Computed values

tetragonal MgHfNi$_{2}$Bi$_{2}$ (P-4m2); r²SCAN with spin-orbit coupling; E$_{inv}$ (r2SCAN, negative for inverted bands): 0.37 eV